Compound  Symmetry  Theory  Result
In2GaAlAs4  P-4m2, no. 115  PET-OMAD-S (machine-learned potential)  lowest Γ-point phonon frequency excluding acoustic modes (imaginary reported as negative) 47.08 cm^-1; mean linear thermal expansivity at 300 K 4.821 10⁻⁶/K; Grüneisen constant γ at 300 K 0.559; heat capacity C_p at 300 K 187.12 J/(mol K); absolute entropy at 298.15 K 284.48 J/(mol K)
Ga8SbAs7  F-43m  r2SCAN+rVV10, quasi-harmonic to first order, at constant pressure, with the electrons' part, if any  C_p(300 K) from r2SCAN 374 J/(mol K)
SrAg3Ga  I4mm  r²SCAN  ΔE_hull 62 meV per atom; cohesion energy 2.88 eV per atom; density of states at the Fermi energy 0.45 per eV per atom; γ_band 5.30 mJ/(mol K²); mass per unit volume 7.06 g cm⁻³
Fe2IrSi  Immm, no. 71  r²SCAN  ΔE_hull 94 meV per atom; cohesion energy 5.59 eV per atom; density of states at the Fermi energy 0.41 per eV per atom; γ_band 3.88 mJ/(mol K²); mass per unit volume 11.16 g cm⁻³; SOC-corrected formation energy -0.296 eV per atom